Calculated properties

According to r2SCAN + spin-orbit coupling, free holes in Ba(C₂H₂O₄)(C₂O₄)·2H₂O in #15 (remark: The holes are so heavy that they may hop rather than move in bands, which the calculation assumes) has a Seebeck coefficient at 900 K (doping 1e+18 per cm³) of 812 μV/K, a Seebeck coefficient at 900 K (doping 1e+19 per cm³) of 614 μV/K, a Seebeck coefficient at 900 K (doping 1e+20 per cm³) of 415 μV/K and a Seebeck coefficient at 900 K (doping 1e+21 per cm³) of 212 μV/K.

At the HSE06 + spin-orbit coupling level, free carriers (electrons) in HgCs₂Se₂ in #55 shows a Seebeck coefficient at 900 K (doping 1e+18 per cm³) of -599 μV/K, a Seebeck coefficient at 900 K (doping 1e+19 per cm³) of -403 μV/K, a Seebeck coefficient at 900 K (doping 1e+20 per cm³) of -224 μV/K and a Seebeck coefficient at 900 K (doping 1e+21 per cm³) of -103 μV/K.

At the HSE06 + spin-orbit coupling level, free holes in Zr₃O₃N₂ in #63 shows a Seebeck coefficient at 900 K (doping 1e+18 per cm³) of 815 μV/K, a Seebeck coefficient at 900 K (doping 1e+19 per cm³) of 617 μV/K, a Seebeck coefficient at 900 K (doping 1e+20 per cm³) of 419 μV/K and a Seebeck coefficient at 900 K (doping 1e+21 per cm³) of 227 μV/K.

At the r2SCAN + spin-orbit coupling level, electrons in Ti2Pt2InSb in I-42d (remark: The undoped crystal's own electrons and holes change the coefficient by 10 μV/K or more up to 10¹⁸ per cm³ at 600 K and up to 10¹⁹ at 900 K, and the second set's often at heavier doping and lower temperature too. Those values, of which some even have their sign reversed, hang on the gap, and on giving electrons and holes the same relaxation time) shows a Seebeck coefficient at 900 K (doping 1e+18 per cm³) of 5 μV/K, a Seebeck coefficient at 900 K (doping 1e+19 per cm³) of -392 μV/K, a Seebeck coefficient at 900 K (doping 1e+20 per cm³) of -405 μV/K and a Seebeck coefficient at 900 K (doping 1e+21 per cm³) of -217 μV/K.

According to r2SCAN+U + spin-orbit coupling, free holes in W₃Ca₂O₈ in #8 has a Seebeck coefficient at 900 K (doping 1e+18 per cm³) of 783 μV/K, a Seebeck coefficient at 900 K (doping 1e+19 per cm³) of 586 μV/K, a Seebeck coefficient at 900 K (doping 1e+20 per cm³) of 388 μV/K and a Seebeck coefficient at 900 K (doping 1e+21 per cm³) of 187 μV/K.

At the HSE06 + spin-orbit coupling level, free carriers (electrons) in Bi₄Ba₈O₁₇ in #1 shows a Seebeck coefficient at 900 K (doping 1e+18 per cm³) of -615 μV/K, a Seebeck coefficient at 900 K (doping 1e+19 per cm³) of -417 μV/K, a Seebeck coefficient at 900 K (doping 1e+20 per cm³) of -222 μV/K and a Seebeck coefficient at 900 K (doping 1e+21 per cm³) of -36 μV/K.

According to HSE06 + spin-orbit coupling, free holes in Al₂Zn₅S₈ in #119 has a Seebeck coefficient at 900 K (doping 1e+18 per cm³) of 792 μV/K, a Seebeck coefficient at 900 K (doping 1e+19 per cm³) of 594 μV/K, a Seebeck coefficient at 900 K (doping 1e+20 per cm³) of 396 μV/K and a Seebeck coefficient at 900 K (doping 1e+21 per cm³) of 200 μV/K.

At the r2SCAN + spin-orbit coupling level, free carriers (electrons) in V₂CaSr₂O₈ in #166 shows a Seebeck coefficient at 900 K (doping 1e+18 per cm³) of -808 μV/K, a Seebeck coefficient at 900 K (doping 1e+19 per cm³) of -610 μV/K, a Seebeck coefficient at 900 K (doping 1e+20 per cm³) of -412 μV/K and a Seebeck coefficient at 900 K (doping 1e+21 per cm³) of -215 μV/K.

At the r2SCAN + spin-orbit coupling level, free holes in elpasolite-type N₂H₈NaGaF₆ (remark: The holes are so heavy that they may hop rather than move in bands, which the calculation assumes) shows a Seebeck coefficient at 900 K (doping 1e+18 per cm³) of 916 μV/K, a Seebeck coefficient at 900 K (doping 1e+19 per cm³) of 718 μV/K, a Seebeck coefficient at 900 K (doping 1e+20 per cm³) of 520 μV/K and a Seebeck coefficient at 900 K (doping 1e+21 per cm³) of 321 μV/K.

According to r2SCAN + spin-orbit coupling, free carriers (electrons) in AlInAs₂ in #160 has a Seebeck coefficient at 900 K (doping 1e+18 per cm³) of -394 μV/K, a Seebeck coefficient at 900 K (doping 1e+19 per cm³) of -234 μV/K and a Seebeck coefficient at 900 K (doping 1e+20 per cm³) of -162 μV/K.

According to HSE06 + spin-orbit coupling, free holes in GaRh₂Nb₂Sb in #122 has a Seebeck coefficient at 900 K (doping 1e+18 per cm³) of 401 μV/K, a Seebeck coefficient at 900 K (doping 1e+19 per cm³) of 472 μV/K, a Seebeck coefficient at 900 K (doping 1e+20 per cm³) of 285 μV/K and a Seebeck coefficient at 900 K (doping 1e+21 per cm³) of 135 μV/K.

According to HSE06 + spin-orbit coupling, free holes in CuAu-ordered Ga₂SbAs has a Seebeck coefficient at 900 K (doping 1e+18 per cm³) of 78 μV/K, a Seebeck coefficient at 900 K (doping 1e+19 per cm³) of 352 μV/K and a Seebeck coefficient at 900 K (doping 1e+20 per cm³) of 193 μV/K.

At the r2SCAN+U + spin-orbit coupling level, holes in Ni2Sc2O7 in Fd-3m (remark: The undoped crystal's own electrons and holes change the coefficient by 10 μV/K or more up to 10¹⁹ per cm³ at 900 K, and the second set's often at heavier doping and lower temperature too. Those values hang on the gap, and on giving electrons and holes the same relaxation time. HSE06 gives these bands a gap of 1.99 eV) shows a Seebeck coefficient at 900 K (doping 1e+18 per cm³) of 36 μV/K, a Seebeck coefficient at 900 K (doping 1e+19 per cm³) of 569 μV/K, a Seebeck coefficient at 900 K (doping 1e+20 per cm³) of 414 μV/K and a Seebeck coefficient at 900 K (doping 1e+21 per cm³) of 218 μV/K.

According to HSE06 + spin-orbit coupling, electrons in K3Nb3O6(BO3)2 in P31m has a Seebeck coefficient at 900 K (doping 1e+18 per cm³) of -648 μV/K, a Seebeck coefficient at 900 K (doping 1e+19 per cm³) of -451 μV/K, a Seebeck coefficient at 900 K (doping 1e+20 per cm³) of -263 μV/K and a Seebeck coefficient at 900 K (doping 1e+21 per cm³) of -118 μV/K.

According to r2SCAN + spin-orbit coupling, holes in Ca2Ir2Si in C2/c (remark: The undoped crystal's own electrons and holes change the coefficient by 10 μV/K or more up to 10²¹ per cm³ at 300 K, up to 10²¹ at 600 K and up to 10²¹ at 900 K, and the second set's often at heavier doping and lower temperature too. Those values, of which some even have their sign reversed, hang on the overlap, and on giving electrons and holes the same relaxation time. HSE06 gives these bands no gap) has a Seebeck coefficient at 900 K (doping 1e+18 per cm³) of -20 μV/K, a Seebeck coefficient at 900 K (doping 1e+19 per cm³) of -20 μV/K, a Seebeck coefficient at 900 K (doping 1e+20 per cm³) of -20 μV/K and a Seebeck coefficient at 900 K (doping 1e+21 per cm³) of -18 μV/K.

According to HSE06 + spin-orbit coupling, free holes in Zn₂Cd₂TeSe₃ in #5 has a Seebeck coefficient at 900 K (doping 1e+18 per cm³) of 650 μV/K, a Seebeck coefficient at 900 K (doping 1e+19 per cm³) of 452 μV/K, a Seebeck coefficient at 900 K (doping 1e+20 per cm³) of 262 μV/K and a Seebeck coefficient at 900 K (doping 1e+21 per cm³) of 111 μV/K.

According to r2SCAN + spin-orbit coupling, holes in SrZnO2 in Pna21 (remark: The holes are so heavy that they may hop rather than move in bands, which the calculation assumes) has a Seebeck coefficient at 900 K (doping 1e+18 per cm³) of 887 μV/K, a Seebeck coefficient at 900 K (doping 1e+19 per cm³) of 689 μV/K, a Seebeck coefficient at 900 K (doping 1e+20 per cm³) of 490 μV/K and a Seebeck coefficient at 900 K (doping 1e+21 per cm³) of 292 μV/K.

At the HSE06 + spin-orbit coupling level, holes in In2O3 in Pbcn shows a Seebeck coefficient at 900 K (doping 1e+18 per cm³) of 924 μV/K, a Seebeck coefficient at 900 K (doping 1e+19 per cm³) of 725 μV/K, a Seebeck coefficient at 900 K (doping 1e+20 per cm³) of 527 μV/K and a Seebeck coefficient at 900 K (doping 1e+21 per cm³) of 329 μV/K.

According to HSE06 + spin-orbit coupling, free carriers (electrons) in Al₂Si₂O₇ in #15 has a Seebeck coefficient at 900 K (doping 1e+18 per cm³) of -529 μV/K, a Seebeck coefficient at 900 K (doping 1e+19 per cm³) of -333 μV/K and a Seebeck coefficient at 900 K (doping 1e+20 per cm³) of -152 μV/K.

At the r2SCAN + spin-orbit coupling level, free holes in TiGa₂O₅ in #15 shows a Seebeck coefficient at 900 K (doping 1e+18 per cm³) of 842 μV/K, a Seebeck coefficient at 900 K (doping 1e+19 per cm³) of 644 μV/K, a Seebeck coefficient at 900 K (doping 1e+20 per cm³) of 446 μV/K and a Seebeck coefficient at 900 K (doping 1e+21 per cm³) of 250 μV/K.

According to r2SCAN + spin-orbit coupling, electrons in SrB12H12 in P31c has a Seebeck coefficient at 900 K (doping 1e+18 per cm³) of -816 μV/K, a Seebeck coefficient at 900 K (doping 1e+19 per cm³) of -618 μV/K, a Seebeck coefficient at 900 K (doping 1e+20 per cm³) of -421 μV/K and a Seebeck coefficient at 900 K (doping 1e+21 per cm³) of -233 μV/K.

According to HSE06 + spin-orbit coupling, free holes in CaCl₂ in #136 has a Seebeck coefficient at 900 K (doping 1e+18 per cm³) of 762 μV/K, a Seebeck coefficient at 900 K (doping 1e+19 per cm³) of 564 μV/K, a Seebeck coefficient at 900 K (doping 1e+20 per cm³) of 368 μV/K and a Seebeck coefficient at 900 K (doping 1e+21 per cm³) of 193 μV/K.

At the r2SCAN + spin-orbit coupling level, free holes in InAuS₂ in #194 (remark: The undoped crystal's own electrons and holes change the coefficient by 10 μV/K or more up to 10¹⁸ per cm³ at 900 K, and the second set's often at heavier doping and lower temperature too. Those values hang on the gap, and on giving electrons and holes the same relaxation time. r2SCAN usually makes a gap too narrow. HSE06 gives these bands a gap of 1.82 eV) shows a Seebeck coefficient at 900 K (doping 1e+18 per cm³) of 757 μV/K, a Seebeck coefficient at 900 K (doping 1e+19 per cm³) of 569 μV/K, a Seebeck coefficient at 900 K (doping 1e+20 per cm³) of 371 μV/K and a Seebeck coefficient at 900 K (doping 1e+21 per cm³) of 176 μV/K.

At the r2SCAN + spin-orbit coupling level, free holes in AgYBaTe₃ in #63 (remark: The undoped crystal's own electrons and holes change the coefficient by 10 μV/K or more up to 10¹⁸ per cm³ at 900 K, and the second set's often at heavier doping and lower temperature too. Those values hang on the gap, and on giving electrons and holes the same relaxation time. r2SCAN usually makes a gap too narrow. HSE06 gives these bands a gap of 1.09 eV) shows a Seebeck coefficient at 900 K (doping 1e+18 per cm³) of 466 μV/K, a Seebeck coefficient at 900 K (doping 1e+19 per cm³) of 376 μV/K, a Seebeck coefficient at 900 K (doping 1e+20 per cm³) of 201 μV/K and a Seebeck coefficient at 900 K (doping 1e+21 per cm³) of 65 μV/K.

According to r2SCAN + spin-orbit coupling, free carriers (electrons) in ScF₃ in #167 has a Seebeck coefficient at 900 K (doping 1e+18 per cm³) of -856 μV/K, a Seebeck coefficient at 900 K (doping 1e+19 per cm³) of -657 μV/K, a Seebeck coefficient at 900 K (doping 1e+20 per cm³) of -459 μV/K and a Seebeck coefficient at 900 K (doping 1e+21 per cm³) of -260 μV/K.

At the HSE06 + spin-orbit coupling level, free holes in Ba₂GeTe₂Se₂ in #11 shows a Seebeck coefficient at 900 K (doping 1e+18 per cm³) of 575 μV/K, a Seebeck coefficient at 900 K (doping 1e+19 per cm³) of 379 μV/K, a Seebeck coefficient at 900 K (doping 1e+20 per cm³) of 195 μV/K and a Seebeck coefficient at 900 K (doping 1e+21 per cm³) of 64 μV/K.

According to r2SCAN + spin-orbit coupling, free carriers (electrons) in GaNaCl₄ in #19 has a Seebeck coefficient at 900 K (doping 1e+18 per cm³) of -570 μV/K, a Seebeck coefficient at 900 K (doping 1e+19 per cm³) of -372 μV/K and a Seebeck coefficient at 900 K (doping 1e+20 per cm³) of -186 μV/K.

At the r2SCAN + spin-orbit coupling level, free carriers (electrons) in AlNi₂Ti₂Sb in #122 (remark: The undoped crystal's own electrons and holes change the coefficient by 10 μV/K or more up to 10¹⁸ per cm³ at 600 K and up to 10¹⁹ at 900 K, and the second set's often at heavier doping and lower temperature too. Those values hang on the gap, and on giving electrons and holes the same relaxation time. HSE06 gives these bands a gap of 0.79 eV) shows a Seebeck coefficient at 900 K (doping 1e+18 per cm³) of -279 μV/K, a Seebeck coefficient at 900 K (doping 1e+19 per cm³) of -341 μV/K, a Seebeck coefficient at 900 K (doping 1e+20 per cm³) of -336 μV/K and a Seebeck coefficient at 900 K (doping 1e+21 per cm³) of -160 μV/K.

At the HSE06 + spin-orbit coupling level, free holes in ZnSr₂SbP in #36 shows a Seebeck coefficient at 900 K (doping 1e+18 per cm³) of 289 μV/K, a Seebeck coefficient at 900 K (doping 1e+19 per cm³) of 296 μV/K and a Seebeck coefficient at 900 K (doping 1e+20 per cm³) of 134 μV/K.

At the r2SCAN + spin-orbit coupling level, free carriers (electrons) in CsHSeO₄ in #14 shows a Seebeck coefficient at 900 K (doping 1e+18 per cm³) of -572 μV/K, a Seebeck coefficient at 900 K (doping 1e+19 per cm³) of -374 μV/K and a Seebeck coefficient at 900 K (doping 1e+20 per cm³) of -187 μV/K.

According to HSE06 + spin-orbit coupling, free holes in CdAsP in #24 has a Seebeck coefficient at 900 K (doping 1e+18 per cm³) of 650 μV/K, a Seebeck coefficient at 900 K (doping 1e+19 per cm³) of 459 μV/K, a Seebeck coefficient at 900 K (doping 1e+20 per cm³) of 265 μV/K and a Seebeck coefficient at 900 K (doping 1e+21 per cm³) of 97 μV/K.

At the r2SCAN + spin-orbit coupling level, holes in monazite-type LaAsO4 in P21/c shows a Seebeck coefficient at 900 K (doping 1e+18 per cm³) of 828 μV/K, a Seebeck coefficient at 900 K (doping 1e+19 per cm³) of 630 μV/K, a Seebeck coefficient at 900 K (doping 1e+20 per cm³) of 432 μV/K and a Seebeck coefficient at 900 K (doping 1e+21 per cm³) of 241 μV/K.